Simulation summary

## Co5Rh4 (I4/mmm)
rMS-RPBEl results
total magnetic moment: 11.62 μB per formula unit